TlTaS3 [Pnma] | DFT (r2SCAN) | total spin moment 0.00 μB/formula unit
Pt2FePd [Imm2] | DFT (PBEsol) (remark: another spin order may be lower) | total spin moment 3.89 μB/formula unit
Sr2VO3 [C2/m] | DFT-LDA | total spin moment 0.00 μB/formula unit
GaMoSbSe5 [P3] | r2SCAN+rVV10 | total spin moment 0.00 μB/formula unit